First-principles data

Crystal; Symmetry; Case; Method; Remark; Result
BiMnSe2I; C2/m; -; r²SCAN+rVV10 shifted to the HSE06 gap; -; "computed absorption onset energy minus bandgap 0.34 eV; direct absorption onset at α = 10 μm⁻¹ 2.68 eV; α_direct at λ = 589 nm 0.00 per μm; theoretical maximum power conversion efficiency of a 0.5 μm thick solar cell from direct absorption 12.6 %"
ordered Hg0.25Zn0.75Te; Pmn21; native Zn interstitial; r²SCAN+rVV10 with HSE06 band edges; further charges may be stable; full width at half maximum of the emission band at room temperature for electron capture at charge +1 0.21 eV
Ni3Sb2Te2; Cm; -; DFT-r2SCAN; -; bulk modulus K 83 GPa
Ti3In; P4/mmm; -; DFT-r2SCAN; -; ΔEf -0.14 eV atom⁻¹
WNi2Ru; P4/mmm; -; DFT-r2SCAN; -; "density of states at the Fermi level with spin-orbit coupling 0.63 per eV per atom; E_coh with spin-orbit coupling 5.71 eV atom⁻¹"
UZr2F11; Ibam; -; r²SCAN+U; -; absolute local spin moment on U including SOC 2.43 μB
Ta4Si; P-1; -; DFT-r2SCAN; -; atomic volume 17.3 Å³/atom
ordered Mg0.75Zn0.25O; R-3m; +0.8% strain applied along the [1-100] axis; DFT-r2SCAN; -; "direction-averaged lattice contribution to the thermal conductivity at room temperature 12.32 W/mK; in-plane (⊥ c) lattice thermal conductivity at room temperature 15.24 W/mK; c-axis component of the lattice thermal conductivity tensor at room temperature 6.468 W/mK; lattice thermal conductivity (κxx + κyy + κzz)/3 at room temperature with one isotope per element 12.88 W/mK"
(CF4)(NOF3); P1; -; r²SCAN+rVV10; -; atomic volume 12.1 Å³/atom
Nd2Fe2O3Se2; I4/mmm; -; DFT-r2SCAN; -; ΔEf -2.21 eV atom⁻¹
Ag2GaBSeS3; P1; -; DFT-r2SCAN; -; electron band mass 0.20 m_e
indium antimonate; P21/c; substitutional Mg on the In site; DD-RSH-CAM; further charges may be stable; "acceptor ionization energy (0/-) 1.97 eV; acceptor level (0/-) below Ec 2.05 eV"